Computed values

Formula  Symmetry  Case  Method  Remark  Result
Ca3Ni7Cu2  R-3m  -  r2SCAN meta-GGA  -  shear modulus of elasticity 50.2 GPa; modulus of elasticity 131 GPa; Poisson ratio 0.31; density ρ 6.34 g cm⁻³; bulk modulus under hydrostatic loading 112 GPa; universal anisotropic index 0.21
C2/c Ta2O5(100) on R-3m RbSmS2(10-14)  -  -  r2SCAN+rVV10 with HSE06 band edges  4f levels left out  valence-band edge of Ta$_2$O$_5$ above that of RbSmS$_2$ -2.60 eV; conduction-band edge of Ta$_2$O$_5$ above that of RbSmS$_2$ -1.01 eV
D022 VNi$_3$  -  -  r2SCAN meta-GGA  -  plasma frequency 3.9 eV; RMS Fermi speed 0.34 ×10⁶ m/s; logarithmic average phonon frequency ω$_{log}$ 25 meV; coupling-weighted RMS phonon energy 27 meV; product λ⟨ω²⟩ of electron-phonon coupling strength and mean-square phonon energy 140 meV²; λ-weighted median phonon energy 26 meV
fcc Cu (110)/trigonal SrZn$_2$P$_2$ (0001) interface  -  -  r2SCAN+rVV10  -  shortest distance across the interface 2.31 Å; dipole-induced potential shift at the interface 0.378 eV
(31-1) monoclinic Na$_2$Pb$_2$S$_3$ surface  C2/m, #12  -  r2SCAN+rVV10  -  surface ionization potential (IP) 4.57 eV
orthorhombic BaZn$_2$Si$_2$O$_7$  Cmcm, #63  vacancy on the Zn sublattice  r2SCAN with HSE06 band edges  further charges may be stable  double acceptor level (-/2-) above E$_v$ 2.25 eV; double acceptor level (-/2-) below E$_c$ 3.02 eV
rhombohedral YAu$_4$GaAl$_2$  R-3m, #166  -  r2SCAN meta-GGA  -  ρλ along the worst axis 38.8 ×10⁻¹⁶ Ω m²
monoclinic ordered Rb$_{0.5}$K$_{0.5}$O$_2$  C2/m, #12  -  r2SCAN meta-GGA  -  m$_h$* at 3° from [10−1] 2.5 m0; m$_h$* along b 2.9 m0; m$_h$* at 3° from [101] 10 m0